Computed values

| Formula | Symmetry | Functional | Remark | Result |
|---|---|---|---|---|
| tetragonal perovskite barium titanium oxide | - | rigid-ion Morse (force field) | doubtful | unit cell volume (Z = 1) 64.12 Å³ |
| cadmium(II) hydroxide | Cmc21, no. 36 | r²SCAN+D4 | - | unit cell volume 192.0 Å³; number of formula units Z 4; volume per atom 9.600 Å³ |
| InCuAg2 | Pmmm, no. 47 | hybrid DFT (HSE06) | - | unit cell volume (Z = 1) 69.15 Å³; volume per atom 17.29 Å³ |
| ZnSb2 | I4122 | PET-OMat-S (machine-learned potential) | - | unit cell volume 340.6 Å³; number of formula units Z 4 |
| YCI | P21/c, no. 14 | r²SCAN+D4 | - | unit cell volume (Z = 4) 303.6 Å³; volume per atom 25.30 Å³ |
| Mg5Se4S | I-4, no. 82 | DFT (r2SCAN) | - | unit cell volume 510.6 Å³; number of atoms in the cell 20; volume per atom 25.53 Å³ |
| Tl2TcFCl5 | I4mm | DFT (r2SCAN) | - | unit cell volume (Z = 2) 453.4 Å³ |
| Sn3Cd5 | P4/mmm, no. 123 | PET-OMat-S (machine-learned potential) | - | unit cell volume 200.6 Å³; number of atoms in the cell 8 |
| RuVF8 | P2/c | r²SCAN+U | - | unit cell volume (Z = 2) 253.6 Å³ |
| TiRhAg2 | I4/mmm | DFT (PBEsol) | - | unit cell volume 122.2 Å³; number of atoms in the cell 8 |
| Ta4CSb2P | P-3m1, no. 164 | DFT (PBEsol) | - | unit cell volume (Z = 1) 135.3 Å³; volume per atom 16.91 Å³ |
| AlAgPtY3Mg3 | P-6, no. 174 | DFT (r2SCAN) | - | unit cell volume (9 atoms) 205.6 Å³; volume per atom 22.85 Å³ |
| C3H7NO2 | P-1, no. 2 | HSE06+D3 | doubtful: two programs disagree under rVV10 | unit cell volume (26 atoms) 233.9 Å³; volume per atom 8.994 Å³ |
| Sc2Zn5In | Amm2 | MACE-MPA-0 (machine-learned potential) | - | unit cell volume (16 atoms) 282.0 Å³; volume per atom 17.63 Å³ |
| Gd3O3N | I4132 | DFT (r2SCAN) | - | unit cell volume (Z = 8) 935.2 Å³ |
| AlIn2As3 | P-3m1, no. 164 | DFT (PBEsol) | - | unit cell volume (6 atoms) 126.7 Å³ |